nickel manganese oxide (Ni2MnO4) in P-1 by r2SCAN+U -> total magnetic moment per formula unit 5.00 μB
barium gold oxide (Ba2AuO3) in Immm by r2SCAN+rVV10 -> total magnetic moment per formula unit 0.00 μB
UAs2 in P4/nmm by optB86b-vdW (remark: in its own antiferromagnetic order) -> total magnetic moment per formula unit 0.00 μB
nickel dioxide in Pbcn by r2SCAN+U+rVV10 -> total magnetic moment per formula unit 0.00 μB
CoCu intermetallic in Pmm2 by PBE (remark: another spin order may be lower) -> total magnetic moment per formula unit 1.54 μB
rhodium tin sulfide (RhSnS) in P2_1/c by optB88-vdW -> total magnetic moment per formula unit 0.00 μB
Lu2Ni3Si in P63/mmc by r2SCAN -> total magnetic moment per formula unit 0.00 μB
silver gold copper fluoride (AgAuCu2F12) in C2 by vdW-DF2 -> total magnetic moment per formula unit 0.02 μB
potassium hafnium titanium nitride (KHfTi2N4) in P2_1/m by r2SCAN -> total magnetic moment per formula unit 0.00 μB
U2AsN2 in P-3m1 by PBE -> total magnetic moment per formula unit 2.96 μB
Sr2HfMoO6 in P21/c by r2SCAN+U -> total magnetic moment per formula unit 0.00 μB
zirconium monosulfide in C2/m by r2SCAN -> total magnetic moment per formula unit 0.00 μB
cobalt iron silicide (Co2FeSi) in Fm-3m by WC -> total magnetic moment per formula unit 5.26 μB
yttrium copper tin selenide (YCuSnSe3) in R3m by r2SCAN -> total magnetic moment per formula unit 0.00 μB
TlBiP2S6 in P2_1 by HSE06+D3 -> total magnetic moment per formula unit 0.00 μB
scandium vanadium carbide (Sc15VC8) in P3m1 by PBEsol -> total magnetic moment per formula unit 0.00 μB
Ba3Te4O11 in P-1 by r2SCAN -> total magnetic moment per formula unit 0.00 μB
FeCoGa2 intermetallic in C2/m by r2SCAN+rVV10 (remark: doubtful: it relaxed to a cell whose proportions differ from the given one's by over 8%; another spin order may be lower) -> total magnetic moment per formula unit 0.98 μB
lutetium magnesium tungsten oxide (Lu7MgW4O24) in P1 by r2SCAN+U (remark: the magnetic order is undecided) -> total magnetic moment per formula unit 1.00 μB
SbTe in P-3m1 by r2SCAN+rVV10 -> total magnetic moment per formula unit 0.00 μB
Ag3Mg2SbO6 in R-3c by r2SCAN -> total magnetic moment per formula unit 0.00 μB
Cr3NF5 in P1 by r2SCAN+U (remark: the magnetic order is undecided) -> total magnetic moment per formula unit 0.00 μB
Ni5O2(OH)4F2 in P2/m by r2SCAN+U -> total magnetic moment per formula unit 2.00 μB
RuOF3 in P42/mnm by r2SCAN+rVV10 -> total magnetic moment per formula unit 0.00 μB